DFT results

Calculations on CeSe3Yb (#63) with PBEsol yield a volume of the unit cell (Z = 4) of 503.1 Å³.

Calculations on Fe8Si5W2 (#136) with r2SCAN yield a volume of the unit cell (30 atoms) of 362.4 Å³.

Calculations on AgCa2Cd (#225) with HSE06 yield a volume of the unit cell (Z = 4) of 440.0 Å³.

With PW91, we obtain for Cs2PdHgICl5 (I4mm) a volume of the unit cell (20 atoms) of 671.0 Å³.

With r2SCAN, we obtain for Rb3ZrBBr10 (R3m) a volume of the unit cell (hexagonal axes) of 2050 Å³ and a number of atoms in the cell of 45.

Calculations on Gd2S3-type Sc2O3 (Pnma) with MACE-MPA-0 (machine-learned potential) yield a volume of the unit cell (20 atoms) of 213.4 Å³.

Calculations on FeHf2In (#123) with PBEsol yield a volume of the unit cell of 71.98 Å³, a number of formula units Z of 1 and a volume per atom of 18.00 Å³.

Calculations on ZnTiN2 (Pna21) with r2SCAN yield a volume of the unit cell (16 atoms) of 191.7 Å³.